{"compound": "orthorhombic Sr3GaSb3", "space_group": "Cmce", "method": "r2SCAN+rVV10", "Ga 4s PDOS per atom integrated over occupied states": 1.2, "mean energy of the filled gallium 4s states measured from the valence band edge [eV]": -7.15, "Ga 4p PDOS per atom integrated over occupied states": 2.2, "Sb 5s PDOS per atom integrated over occupied states": 1.7, "mean energy of the filled antimony 5s states measured from the valence band edge [eV]": -8.63, "Sb 5p PDOS per atom integrated over occupied states": 4.4}